Simulation summary

BaAg2CrS4 (No. 121); r2SCAN; formation energy: -0.95 eV/atom
HfRu2Zn (P4/mmm); r2SCAN; formation energy: -0.40 eV/atom
Pd2Pt6Al (No. 136); r2SCAN; formation energy: -0.35 eV/atom
Ga5As3Te3 (Cm); rev-vdW-DF2; formation energy: -0.29 eV/atom
C10H7Br3N2O (No. 2); r2SCAN+rVV10; formation energy: 0.00 eV/atom
Rb2MgGeTe4 (No. 121); r2SCAN+rVV10; formation energy: -0.86 eV/atom
ScCrF5 (No. 15); r2SCAN+U; formation energy: -3.58 eV/atom
ordered Sn0.375Ge0.625 (No. 160); vdW-DF-C09; formation energy: 0.07 eV/atom
Hf3Mo6C8 (No. 162); r2SCAN; formation energy: -0.37 eV/atom
OsV2O6 (No. 113); r2SCAN; formation energy: -2.11 eV/atom
Sr4IrBi (C2/c); r2SCAN; formation energy: -0.54 eV/atom
AcSeS (No. 14); r2SCAN+rVV10; formation energy: -2.16 eV/atom
SrIrRhO6 (No. 149); r2SCAN (remark: doubtful); formation energy: -1.40 eV/atom
Li6Mn2O5F3 (No. 12); r2SCAN+U; formation energy: -2.54 eV/atom
Mn2IrPt (P4/mmm); r2SCAN; formation energy: -0.57 eV/atom
RbPbTmCl6 (No. 149); r2SCAN+rVV10; formation energy: -2.19 eV/atom
FeIrZn (No. 63); r2SCAN; formation energy: -0.18 eV/atom
low-cristobalite beryllium fluoride; LDA (remark: doubtful: it includes the strain energy of another functional's geometry); formation energy: -3.40 eV/atom [measured: BeF2 (quartz type, P3121): formation enthalpy = -1026.8 kJ/mol, or -3.5474 eV/atom (298 K)]
CrTa2Se6 (C2/m); r2SCAN+rVV10; formation energy: -0.87 eV/atom
CrPt8Ga2 (C2/m); r2SCAN; formation energy: -0.38 eV/atom
K2CaSnSe4 (P2/m); optPBE-vdW; formation energy: -1.18 eV/atom
TiIrGe (No. 46); r2SCAN; formation energy: -0.77 eV/atom
Ba2ZnHfSe5 (Cmc21); r2SCAN+rVV10; formation energy: -1.77 eV/atom
MoCu5 (No. 65); r2SCAN; formation energy: 0.26 eV/atom